Simulation summary

compound	case	theory	remark	result
WC-type VN	-	r²SCAN	-	critical temperature Tc (Coulomb pseudopotential μ* = 0.10) 0.00 K; critical temperature Tc (Coulomb pseudopotential μ* = 0.16) 0.00 K
4H-SiC	B–B defect pair (BC–BC)	HSE	B_C–B_C(+4) may not be converged; at or just beyond a band edge in HSE06	charge-state transition level (+4/+1) referenced to the VBM -0.05 eV; charge-state transition level (+4/+1) under the CBM 3.19 eV